Calculated properties

Compound & Symmetry & Theory & S_vib(50 K) [J/(mol K)] & S_vib(100 K) [J/(mol K)] & S_vib(200 K) [J/(mol K)] & S_vib(298 K) [J/(mol K)] & S_vib(600 K) [J/(mol K)] & S_vib(1000 K) [J/(mol K)] \\
\hline
rhombohedral CaTl3Na3I8 & R-3m & r2SCAN+rVV10 & 216 & 422 & 663 & 808 & 1068 & 1258 \\